First-principles data

At the r2SCAN+rVV10 level, C₆H₄CdNO₅P (P2₁/c) shows an energy above hull (E$_{hull}$) of 209 meV/atom, an atomization energy per atom of 5.20 eV atom⁻¹ and a crystallographic density D$_{x}$ of 2.68 g/cm^3. According to r2SCAN+U, Mn7FeO10Cl3 (Fm-3m) has an energy above hull (E$_{hull}$) of 0.0 meV/atom and a crystallographic density D$_{x}$ of 4.13 g/cm^3.